Computed values

Task: estimate the DFT-r2SCAN result for NaSrP (space group No. 189).
Answer: volume 25 Å³/atom